Computed values

Al2SSe2 (space group I41md), at 4 GPa
functional: AM05
hole effective mass m_h* harmonically averaged over directions: 0.439 m₀

Li-Hg compound Li3Hg (space group Fm-3m)
functional: PBEsol with spin–orbit coupling
dimensionless electron–phonon coupling (EPC) strength λ: 0.73
relative contribution of the three lowest phonon branches to λ: 67 %
superconducting transition temperature: 2.0 K
T_c^aniso: 2.2 K
McMillan superconducting critical temperature: 2.6 K
critical temperature T_c estimated with the Allen–Dynes equation: 2.7 K

FeRh4Zn2Si (space group P4/mmm)
functional: r2SCAN meta-GGA
unscreened plasma energy of the conduction electrons: 4.20 eV
smallest principal value of unscreened ħω_p: 3.95 eV
lowest plasmon excitation energy: 19.40 eV
solar energy absorption of an opaque layer: 45 %
T_vis of a 10 nm film: 19 %
width of the photon-energy range with hyperbolic dispersion: 0.00 eV

Ti2FePtSb2 (titanium iron platinum antimonide) (space group I-42d), (110)-oriented surface, 4.3 Å film
functional: HSE06 hybrid DFT
VBM depth below vacuum: 4.64 eV

ZrCoGe (zirconium cobalt germanide) (space group Pnma)
functional: r2SCAN meta-GGA
Zr 4d projected DOS at the Fermi level (states/eV per Zr atom): 0.76
Co 3d projected DOS at the Fermi level (states/eV per Co atom): 0.86
Ge 4s projected DOS at the Fermi level (states/eV per Ge atom): 0.012
Ge 4p projected DOS at the Fermi level (states/eV per Ge atom): 0.19

K3SbSeS3 (space group R3c)
functional: QSGW with the vertex
vertex-corrected QSGW band gap: 4.39 eV
vertex-corrected QSGW direct band gap: 4.39 eV

Ag2MnGaSe4 (silver manganese gallium selenide) (space group C2)
functional: PBEsol+DMFT
maximum dynamically screened moment of a d shell in the paramagnetic state: 4.138 μB
highest instantaneous on-site magnetic moment of the d electrons: 4.235 μB

Pd-Pt compound Pd2Pt7 (space group P-31m)
functional: r2SCAN meta-GGA
calculated energy gap: 0.00 eV